DFT results

C10H18N8O14U (space group P-1, #2) was studied in r2SCAN+rVV10, where its bulk-to-shear modulus ratio equals 2.85, its v_l equals 3.01 km/s, its transverse wave speed c_T equals 1.47 km/s, its mean acoustic wave velocity equals 1.65 km/s, its characteristic Debye temperature Θ equals 228 K and its glass limit of κ_lat equals 0.71 W/m·K.
Within r2SCAN, Pd13Si2 (space group P-1, #2) (remark: metallic, and in good metals electrons carry most of the heat) is found to have a bulk-to-shear modulus ratio of 4.45, a v_l of 4.41 km/s, a transverse wave speed c_T of 1.83 km/s, a mean acoustic wave velocity of 2.08 km/s, a characteristic Debye temperature Θ of 252 K and a glass limit of κ_lat of 0.75 W/m·K.
Y6TiBi2 (space group P-62m, #189) was studied in r2SCAN+rVV10 (remark: metallic, and in good metals electrons carry most of the heat), where its bulk-to-shear modulus ratio equals 1.69, its v_l equals 3.98 km/s, its transverse wave speed c_T equals 2.29 km/s, its mean acoustic wave velocity equals 2.54 km/s, its characteristic Debye temperature Θ equals 245 K and its glass limit of κ_lat equals 0.50 W/m·K.
Nb2PtSe2S4 (space group C2/m, #12) was studied in r2SCAN+rVV10 (remark: metallic, and in good metals electrons carry most of the heat), where its bulk-to-shear modulus ratio equals 1.76, its v_l equals 3.61 km/s, its transverse wave speed c_T equals 2.05 km/s, its mean acoustic wave velocity equals 2.28 km/s, its characteristic Debye temperature Θ equals 248 K and its glass limit of κ_lat equals 0.57 W/m·K.
La2IrPd3Ge4 (space group P4mm, #99) was studied in r2SCAN (remark: metallic, and in good metals electrons carry most of the heat), where its bulk-to-shear modulus ratio equals 3.42, its v_l equals 4.36 km/s, its transverse wave speed c_T equals 2.00 km/s, its mean acoustic wave velocity equals 2.25 km/s, its characteristic Debye temperature Θ equals 250 K and its glass limit of κ_lat equals 0.65 W/m·K.
Within r2SCAN, ScHfZn6 (space group Amm2, #38) (remark: metallic, and in good metals electrons carry most of the heat) is found to have a bulk-to-shear modulus ratio of 2.39, a v_l of 4.43 km/s, a transverse wave speed c_T of 2.30 km/s, a mean acoustic wave velocity of 2.57 km/s, a characteristic Debye temperature Θ of 305 K and a glass limit of κ_lat of 0.79 W/m·K.
Within r2SCAN, Y2Ni3AuSi4 (space group P-4m2) (remark: metallic, and in good metals electrons carry most of the heat) is found to have a bulk-to-shear modulus ratio of 2.01, a v_l of 5.85 km/s, a transverse wave speed c_T of 3.20 km/s, a mean acoustic wave velocity of 3.57 km/s, a characteristic Debye temperature Θ of 427 K and a glass limit of κ_lat of 1.1 W/m·K.
MgMnSnO4 (space group Imma) was studied in r2SCAN+U, where its bulk-to-shear modulus ratio equals 2.38, its v_l equals 6.62 km/s, its transverse wave speed c_T equals 3.43 km/s, its mean acoustic wave velocity equals 3.84 km/s, its characteristic Debye temperature Θ equals 499 K and its glass limit of κ_lat equals 1.4 W/m·K.